Computed values

PrAgAs2 (space group Pnma)
functional: r²SCAN
E above hull: 0.0 meV atom⁻¹
density of states at the Fermi level: 0.12 per eV per atom
bare electronic specific heat coefficient γ: 1.12 mJ/(mol K²)
calculated density: 7.43 g cm⁻³

La2Au4Al3Si (space group P-4m2)
functional: r²SCAN
E above hull: 40 meV atom⁻¹
cohesive energy: 4.47 eV/atom
density of states at the Fermi level: 0.51 per eV per atom
bare electronic specific heat coefficient γ: 12.1 mJ/(mol K²)
calculated density: 9.53 g cm⁻³
ΔE_f with SOC: -0.809 eV/atom

CaIr2Si (space group I41/amd)
functional: r²SCAN
E above hull: 12 meV atom⁻¹
cohesive energy: 6.08 eV/atom
density of states at the Fermi level: 0.36 per eV per atom
bare electronic specific heat coefficient γ: 3.40 mJ/(mol K²)
calculated density: 10.41 g cm⁻³
ΔE_f with SOC: -0.809 eV/atom

Mg2NiIrGe2 (space group Ibam)
functional: r²SCAN
E above hull: 48 meV atom⁻¹
cohesive energy: 4.22 eV/atom
density of states at the Fermi level: 0.47 per eV per atom
bare electronic specific heat coefficient γ: 6.72 mJ/(mol K²)
calculated density: 7.52 g cm⁻³
ΔE_f with SOC: -0.393 eV/atom